DFT results

trigonal SrSnF6 (space group P312)
functional: DFT (r2SCAN)
calculated VBM–CBM gap: 6.60 eV